According to r2SCAN, CdHF [F-43m] has a volume of the conventional unit cell of 147.9 Å³ and a number of formula units Z of 4.

According to MACE-MPA-0 (machine-learned potential), HfTaCN [R3m] has a volume of the conventional unit cell (hexagonal axes) of 136.7 Å³ and a number of formula units Z of 3.